At the r2SCAN+rVV10 level, Ca2Ir (space group I4/mcm) shows a hyperbolic bandwidth of 0.00 eV, a chroma C* of 3, a perceptual lightness L* of 70, an a* value of 3, a CIELAB b* of 2 and a smallest principal value of ħω_p of 3.47 eV.